Calculated properties

1. Np2 Pu1 Rb2 Te6 (C2/m, No. 12): r2SCAN+rVV10 distance to the convex hull 53 meV per atom, cohesive energy (E_coh) 4.07 eV per atom, total DOS at the Fermi energy 0.37 per eV per atom, Sommerfeld constant without mass enhancement 9.7 mJ/(mol K²), crystal density 6.10 g/cc, formation energy with SOC -1.296 eV per atom
2. As2 Cu1 Lu1 (P4/nmm, No. 129): DFT (r2SCAN) distance to the convex hull 6 meV per atom, cohesive energy (E_coh) 4.33 eV per atom, total DOS at the Fermi energy 0.20 per eV per atom, Sommerfeld constant without mass enhancement 1.84 mJ/(mol K²), crystal density 9.01 g/cc
3. Re1 S6 V2 (Cm, No. 8), +1.5% axial strain in the [010] direction: PBEsol+DMFT γ_el 10.071 mJ/(mol K²)
4. B2 RhZn, (110) surface, t_film = 18.9 Å: PBEsol+DMFT γ_el 3.386 mJ/(mol K²)